Crystal; Symmetry; Case; Theory; Remark; Result
GaAlP₂; P4̄m2, no. 115; -; r2SCAN; -; "absorption length at 30.4 nm (TDDFT) 127.2 nm; absorption length at 58.4 nm (TDDFT) 44.1 nm; reflectivity at 30.4 nm (TDDFT) 0.14 %; reflectivity at 58.4 nm (TDDFT) 5.5 %"
TiV3In2B2; P3m1; -; MVS; -; computed band gap E_g 0.00 eV
NaEu₃(SO₄)₄; Pm, no. 6; -; r2SCAN; -; "mean net atomic charge of Na from Bader analysis 0.93 e; mean net atomic charge of Eu from Bader analysis 1.94 e; mean net atomic charge of S from Bader analysis 4.08 e; mean net atomic charge of O from Bader analysis -1.44 e"
B₂Al₄P₅As; P3m1, no. 156; (0001) in-plane biaxial strain of +1.5%, no out-of-plane cell relaxation; CHGNet 0.3.0 (machine-learned potential); without LO-TO splitting; highest optical phonon frequency at Γ 636 cm^-1
Tl₄Dy₃TmS₈; R3̄m, no. 166; -; r²SCAN+rVV10 shifted to the HSE06 gap; -; "refractive index perpendicular to the c axis at 589 nm 2.73; n_c(589 nm) 2.83"
chalcopyrite silver aluminum sulfide; -; Si-for-Al substitution, optimal growth conditions for forming the defect; r²SCAN with HSE06 band edges; -; "E_form at the VBM (q = +1) -0.99 eV; E_form at the VBM (q = -1) 4.58 eV"
Ag₂Ga₂Te₃Se; C2, no. 5; (110)-oriented surface, top layer Te, then Ga, Te and Ga, from the bulk band edges; HSE06; -; surface electron affinity (EA) 4.23 eV
BaSrMgGa2P4; Cm; -; HSE06; -; computed lowest direct band-gap energy E_dir 1.209 eV
pyrochlore thulium titanate; -; Zr-for-Tm substitution; r²SCAN with HSE06 band edges; 4f levels left out; "(+1/-1) defect level above the top of the valence band 3.62 eV; (+1/-1) defect level below the bottom of the conduction band 0.79 eV"
MnMoN2; P63/mmc; -; HSE06; "not the ground state; without LO-TO splitting"; highest optical phonon frequency at Γ 743 cm^-1
TiAl(101)/Nb₃Sn(111) interface; -; -; r²SCAN+rVV10; -; "ideal work of separation 3.30 J m⁻²; shortest distance across the interface 2.60 angstrom; CPD 0.68 eV"
La₃PtSe₂; Immm, no. 71; -; r²SCAN+rVV10; -; "wavelength at the reflectance minimum 500 nm; reflectivity at the dip 19 %"